First-principles data

We ran r2SCAN on Ag6V2O13As2 (space group C2/c, #15) and found that its electrons per atom (filled shells, As 4p) is 1.2, its band centre from the valence band top (filled shells, As 4p) is -6.04 eV, its electrons per atom (filled shells, O 2p) is 4.9 and its band centre from the valence band top (filled shells, O 2p) is -3.73 eV. When TlHgPuBr6 (space group P-31c) is calculated with r²SCAN+U, the electrons per atom (filled shells, Tl 6s) is 2.0, the band centre from the valence band top (filled shells, Tl 6s) is -3.65 eV, the electrons per atom (filled shells, Tl 6p) is 0.7, the electrons per atom (filled shells, Hg 5d) is 10, the band centre from the valence band top (filled shells, Hg 5d) is -5.96 eV and the electrons per atom (filled shells, Pu 6d) is 1.8.